Simulation summary

With GGA-PBEsol, we obtain for orthorhombic Cs₂HgSn₃S₈ (cesium mercury tin sulfide) in P2₁2₁2₁, #19 a heat of formation of -0.62 eV per atom. With r2SCAN+rVV10, we obtain for MgZnTeSe in R3m a bulk modulus B0 of 51 GPa. Calculations on rhombohedral intermetallic Pd₂PtBi₂ in R3̄m, #166 with r²SCAN yield a heat of formation of -0.21 eV per atom. Calculations on InP/In0.625Al0.25Ga0.125As on InP(001) with HSE06 with spin–orbit coupling yield a conduction band offset ΔEc (positive if lower in the first layer) of -0.116 eV, a valence band offset ΔEv (positive if lower in the second layer) of -0.344 eV, a computed Eg(first layer) of 1.384 eV and a computed Eg(second layer) of 0.924 eV.